First-principles data

MnNi2AgN (space group P4/mmm, No. 123) was studied in r2SCAN, where its formation energy from the elements equals -0.16 eV atom⁻¹.
Within BLYP, columbite CoNb2O6 is found to have a formation energy from the elements of -2.38 eV atom⁻¹.
BaY2NiO5 (space group Immm, No. 71) was studied in r²SCAN+U, where its formation energy from the elements equals -3.13 eV atom⁻¹.
Sc3Hf4 (space group P6_3/m, No. 176) was studied in r2SCAN, where its formation energy from the elements equals 0.01 eV atom⁻¹.
BeCd3Se4 (space group R3m, No. 160) was studied in r2SCAN, where its formation energy from the elements equals -0.71 eV atom⁻¹.
Rb3LaO3 (space group Imma, No. 74) was studied in r2SCAN, where its formation energy from the elements equals -2.04 eV atom⁻¹.
Within r2SCAN, Cs2Ag2TiS4 (space group P4_2/mcm, No. 132) is found to have a formation energy from the elements of -1.20 eV atom⁻¹.
KNa2P (space group Fm-3m, No. 225) was studied in PBEsol+D3(BJ), where its formation energy from the elements equals -0.42 eV atom⁻¹.
TlTaOBr2Cl2 (space group C2, No. 5) was studied in r²SCAN+rVV10, where its formation energy from the elements equals -1.67 eV atom⁻¹.
Po6Bi4As2Se3 (space group C2/m, No. 12) was studied in r²SCAN+rVV10 (remark: doubtful: it includes the strain energy of another functional's geometry), where its formation energy from the elements equals -0.17 eV atom⁻¹.
Sr2Sc2O5 (space group Cmce, No. 64) was studied in HSE06, where its formation energy from the elements equals -3.11 eV atom⁻¹.
Ni3PtAs8 (space group R-3, No. 148) was studied in r2SCAN, where its formation energy from the elements equals -0.34 eV atom⁻¹.
Within PET-OMat-S (machine-learned potential), Hf5AlC2 (space group P-6m2, No. 187) is found to have a formation energy from the elements of -0.61 eV atom⁻¹.
CuVMo3S8 (space group P21/c) was studied in r2SCAN, where its formation energy from the elements equals -0.93 eV atom⁻¹.
Lu2(CN2)3 (space group R-3c) was studied in r2SCAN, where its formation energy from the elements equals -0.92 eV atom⁻¹.
ZrPtZn (space group Cmcm) was studied in r2SCAN, where its formation energy from the elements equals -0.91 eV atom⁻¹.